Computed values

Compound  Symmetry  System  Method  Remark  Result  observed
Hf1 O4 Ti1  P2/c  F_O, 4g site at (0.24, 0.08, 0.59), under growth conditions most favorable to the defect  r2SCAN with HSE06 band edges  further charges may be stable  formation energy with Fermi level at valence band top (charge +1) -3.54 eV; formation energy with Fermi level at valence band top (charge 0) 0.32 eV  -
Pb1 Zr1  I4₁/amd  -  PBEsol+SOC  -  density of states within about 0.2 eV of the Fermi level 0.680 states/eV per atom  -
H1 K1 N1 O2 P1 (112̄0) surface  R3̄  K termination above O  DFT-r2SCAN  -  filled surface states above valence top 0.28 eV; tensile surface stress averaged over directions 0.1 N/m  -
Ir14 Ru13  Fm3̄m  -  DFT-r2SCAN  -  mean surface energy of the equilibrium shape 2.55 J/m²; flatness of the equilibrium shape 1; elongation of the equilibrium shape 1; formation energy of a 5 nm particle 0.289 eV per atom  -
Mn3C2  Pnma  -  DFT-r2SCAN  -  largest spin moment within a sphere 2.71 μB; best other order less best altermagnet -19 meV per magnetic atom  -
CoNiB2  Amm2  -  DFT-r2SCAN  -  interband ε2 (3 eV) 12; interband ε2 (5 eV) 9.4  -
Na4ScIn3S8  R-3m  -  r2SCAN shifted to the HSE06 gap  -  refractive index at 589 nm (across c) 2.54; refractive index at 589 nm (along c) 2.36  -
non-crystalline Ta–Al–O (27.3 at.% Ta, 1.7 at.% Al and 70.9 at.% O)  -  -  r2SCAN+rVV10  a learned potential made the glass  harmonic heat capacity (500 K) 0.357 J/(g K); harmonic heat capacity (600 K) 0.370 J/(g K)  -
Tl1 V2  I4/mmm  -  DFT-r2SCAN  -  density 10.43 g/cm³; mean distance to the nearest neighbour 2.640 Å; lattice constant a 3.218 Å; lattice constant c 9.419 Å; mean distance from the V site to its 9 nearest neighbours 2.733 Å  -
Pm₂Hf₂O₇ pyrochlore  -  -  DFT-r2SCAN  4f levels left out  energy above hull 0.0 meV/atom; density 8.41 g/cm³; formation energy with spin-orbit coupling -3.800 eV/atom  -
Fe1 Ni4 Ti5  P4/mmm  -  DFT-r2SCAN  -  shear modulus 51.4 GPa; Young's modulus 138 GPa; Poisson ratio 0.35; density 6.59 g/cm³; hydrostatic bulk modulus 149 GPa; universal anisotropy index 0.07  -
Au1 Cs1 Se3 Sn1  C2/m  -  r2SCAN+rVV10  -  volume 33.2 Å³/atom  -
Au1 Cu4 In1  F4̄3m  -  DFT-PBEsol  -  bulk modulus 140 GPa  -
Nd2O2S  P-3m1  electrons  DFT-HSE06  -  highest power factor over relaxation time (300 K) 6.5 ×10¹⁰ W/(m K² s); highest power factor over relaxation time (600 K) 17 ×10¹⁰ W/(m K² s); highest power factor over relaxation time (900 K) 32 ×10¹⁰ W/(m K² s)  -
F6 Fe1 Li1 Sr1  P2₁/c  -  r2SCAN+U shifted to the HSE06 gap  -  refractive index at 589 nm (at 26° from c) 1.49; refractive index at 589 nm (along b) 1.49; refractive index at 589 nm (at 29° from a) 1.50  -
orthorhombic PdS2  Pbca  -  r2SCAN+SOC  The undoped crystal's own electrons and holes change the coefficient by 10 μV/K or more up to 10¹⁹ per cm³ at 300 K, up to 10²⁰ at 600 K and up to 10²⁰ at 900 K, and the second set's often at heavier doping and lower temperature too. Those values, of which some even have their sign reversed, hang on the gap, and on giving electrons and holes the same relaxation time. r2SCAN usually makes a gap too narrow. HSE06 gives these bands a gap of 0.86 eV  undoped Seebeck coefficient with scattering by density of states (300 K) 68 μV/K; undoped Seebeck coefficient with scattering by density of states (600 K) 89 μV/K; undoped Seebeck coefficient with scattering by density of states (900 K) 95 μV/K  -
MAX-phase Ti₂GaC (112̄0) surface  -  7.6 Å thin film  DFT-r2SCAN  -  mean distance to the nearest neighbour 2.207 Å; distance between the film's outermost nuclei 6.010 Å; shortest distance between two atoms 2.007 Å  -
Mo4 Na6 O21 U2  P1̄  -  DFT-r2SCAN  -  bulk modulus 42 GPa  -
LaPtGa6  P4/mmm  -  PBEsol+SOC  -  phonon-limited resistivity at 300 K 25.0 μΩ cm  -
VPt  P4/mmm  (110) surface, 9.4 Å film  WC  doubtful: it includes the strain energy of another functional's geometry  surface energy 2.99 J/m2  -
H2MnO2  C2/m  -2% biaxial strain in the (001) plane  vdW-DF-C09  -  largest spin moment on one atom 4.453 μB; energy relative to the unstrained cell 3.706 meV/atom; mean in-plane stress, positive in tension -3.545 GPa  unstrained H2MnO2 (trigonal, P-3m1): ordered moment 4.9 μB (for Mn, 4.2 K)
S4 Sn1 Ti1  P2/m  -  r2SCAN+rVV10  -  mean Bader charge (Ti) 1.90 e; mean Bader charge (Sn) 1.70 e; mean Bader charge (S) -0.90 e  -
BaAu4Ge2  C2/m  -  DFT-r2SCAN  -  quadrupole coupling size (Ge) 38.8 MHz; highest NQR line (Ge) 6.46 MHz  -
hcp Lu(0001)/pyrite-type RuTe₂(111)  -  -  r2SCAN+rVV10  this method failed a lab check: work of separation  work of separation 3.11 J/m²  -